First-principles data

- Fe4Au in I4/m: DFT-r2SCAN plasma frequency 6.25 eV, root-mean-square Fermi velocity 5.61 ×10⁵ m/s, product of resistivity and mean free path 9.51 ×10⁻¹⁶ Ω m², minimum plasma frequency 6.25 eV, highest plasma frequency ωp in any direction 6.26 eV, resistivity–mean free path product along the best axis 8.78 ×10⁻¹⁶ Ω m²
- Ta2GeC in R3m, rhombohedral: DFT-r2SCAN absorptive part of the interband relative permittivity at 3 eV 19, absorptive part of the interband relative permittivity at 5 eV 11
- HfRuIrAl in F-43m: DFT-HSE06 (remark: without LO-TO splitting) top zone-centre optical mode 284 cm⁻¹
- AgCr4MnSe8 in F-43m, -0.8% biaxial strain in the (001) plane: DFT-PBEsol theoretical density 5.794 g/cm³, mean nearest-neighbour (NN) spacing 2.463 Å, min. Ag–1NN distance 2.509 Å, distance from Ag to its farthest first-shell neighbor 2.509 Å, lattice strain perpendicular to the (001) planes 1.035 %
- Sr3Zn4Al2 in C2/m, monoclinic: DFT-r2SCAN σ_abs/V for a small spherical nanoparticle in water at λ = 400–700 nm 25 μm²/μm³, σ_abs/V for a small spherical nanoparticle in water at λ = 700–1350 nm 4.9 μm²/μm³
- hexagonal Ta5N6(0001)/rhombohedral Sb2Te3(0001) interface: r2SCAN+rVV10 (remark: this method failed a lab check: work of separation) work of interfacial separation 1.59 J/m^2
- SrSn2I6 in C2/m, monoclinic: r2SCAN+rVV10 hull distance 8 meV per atom, cohesive energy per atom 2.94 eV/atom, theoretical density 4.72 g/cm³, formation energy per atom including spin-orbit coupling -0.968 eV/atom
- Hf4BiSbP2 in P-6m2, hexagonal: DFT-r2SCAN ⟨V_Bader⟩(Hf) 14.6 Å³, ⟨V_Bader⟩(Bi) 32.0 Å³, ⟨V_Bader⟩(Sb) 30.5 Å³, ⟨V_Bader⟩(P) 23.2 Å³
- Au2Ni2TeO6 in C2/m, monoclinic, fixed Ag2Ni2TeO6 cell: PBEsol+DMFT maximum dynamically screened moment of a d shell in the paramagnetic state 1.854 μB, max. instantaneous d moment 1.899 μB
- TiTaSi in Fmmm, orthorhombic, (131) slab: DFT-r2SCAN surface energy σ 2.57 J/m^2
- AgCu2VSe4 in P-42m: DFT-r2SCAN (remark: signs depend on the cell's orientation) piezoelectric polarisation per unit strain, e14 -0.10 C/m², piezoelectric polarisation per unit strain, e36 -0.13 C/m²
- Ag2GaBSe4 in I-4, tetragonal, temperature: 300, carriers: electrons, doping: 19: DFT-r2SCAN AMSET electron mobility along the second-best axis at room temperature 413 cm²/(V s), ratio of POP to total scattering rate for electrons in the pristine crystal at room temperature 87 %, intrinsic electron–polar-phonon scattering rate at room temperature 24.9 per ps, μn from AMSET at room temperature and 10¹⁹ electrons/cm³ 429 cm²/(V s), electrical conductivity σ calculated with AMSET for 10¹⁹ cm⁻³ electron doping at room temperature 687 S/cm, AMSET power factor at room temperature and optimal electron doping along the most favourable axis 7.0 μW/(cm K²)
- NiMnO2(OH) in Cmc21: r2SCAN+U magnitude of CQ(Mn) 20.7 MHz, frequency of the uppermost Mn NQR line 6.11 MHz, Vzz(H) 2.54 ×10²¹ V/m², H quadrupolar asymmetry parameter ηQ 0.02, magnitude of CQ(H) 0.175 MHz, frequency of the uppermost H NQR line 0.132 MHz
- Fe3Pt2Ni5 in P3m1, trigonal: MACE-MPA-0 (machine-learned potential) atomic volume 12.6 Å^3/atom
- Li2IrIn in F-43m, cubic: DFT-r2SCAN λ 0.269, electronic mean free path at room temperature 15.92 nm
- Mn2Au2O5 in P-3m1, trigonal: r2SCAN+U (remark: the magnetic order is undecided) maximum atomic magnetic moment μ_max 2.87 μB, volume magnetization μ0M 0.16 T, magnitude of the spin polarisation P at the Fermi energy 23 %, energy advantage of parallel spin alignment over the best alternative arrangement -3 meV per magnetic atom